Simulation summary

CoLaMg2Ba (P4/mmm, No. 123); DFT-PBEsol; unit cell volume: 137.1 Å³; number of atoms in the cell: 5
Al12As9SbP2 (Pm); GFN1-xTB (tight binding); unit cell volume (Z = 1): 523.9 Å³
full-Heusler GaCo2Fe; DFT-PBEsol; volume of the unit cell: 178.8 Å³; number of atoms in the cell: 16
MnAcIO6 (P312, No. 149); DFT-r2SCAN; volume of the unit cell: 132.4 Å³; number of atoms in the cell: 9
anhydrous lithium hydroxide (LiOH) (P4mm, No. 99); r2SCAN+rVV10; cell volume V (Z = 2): 45.06 Å³; volume per atom: 7.510 Å³
WS3 (P4/nmm); DFT-PBEsol; unit cell volume (8 atoms): 231.8 Å³
ZnFeO2 (P-4m2); r2SCAN+U; cell volume V: 48.48 Å³; number of atoms in the cell: 4; volume per atom: 12.12 Å³
NbTaZrN3 (C2, No. 5); DFT (LDA); unit cell volume: 129.4 Å³; number of atoms in the cell: 12; volume per atom: 10.78 Å³
MoPt (Pmma); MEAM (force field); unit cell volume: 59.22 Å³; number of atoms in the cell: 4
AlIn2Ir2 (C2/m, No. 12); MACE-MPA-0 (machine-learned potential); unit cell volume: 180.2 Å³; number of formula units Z: 2; volume per atom: 18.02 Å³
Cd3MgTe4 (Amm2, No. 38); r2SCAN+SOC; volume of the conventional unit cell: 558.0 Å³; number of formula units Z: 2; volume per atom: 34.88 Å³
CuNi3Si6 (R-3m, No. 166); DFT-r2SCAN; unit cell volume (hexagonal axes): 393.0 Å³; number of formula units Z: 3; volume per atom: 13.10 Å³
L12 Rh3Ta; DFT-r2SCAN; unit cell volume (4 atoms): 57.68 Å³; volume per atom: 14.42 Å³
ordered PdAl0.5Ga0.5 (P4/mmm, No. 123); DFT-r2SCAN; unit cell volume (4 atoms): 57.28 Å³
Ru4ScBa6CsO18 (P-3m1, No. 164); r2SCAN+rVV10; unit-cell volume (Z = 1): 475.8 Å³; volume per atom: 15.86 Å³
ordered Sn0.4Si0.6C (Cm, No. 8); DFT-PBE; cell volume (20 atoms): 252.6 Å³